Calculated properties

crystal, space group, system, theory, result
cubic AcPtAl, "P213, cubic", -, r2SCAN, mass per unit volume 9.68 g/cm3; ΔE vs. competing phases -47 meV per atom; E_coh 5.38 eV/atom; electronic density of states at the Fermi level N(E_F) 0.33 per eV per atom
CaC4O4, I41/amd, -, r2SCAN, hull distance 352 meV per atom; E_coh 6.11 eV/atom; mass per unit volume 2.08 g/cm3
Zn3AlAs3, P63mc, -, r2SCAN+rVV10, computed band gap E_g 0.08 eV
trigonal InAlPAs, "P3m1, trigonal", uniaxially strained by +3% along [1-100], r2SCAN, hole conductivity effective mass (directional harmonic mean) 0.229 mₑ; strain energy per atom 6.782 meV per atom; uniaxial stress (tension positive) 3.014 GPa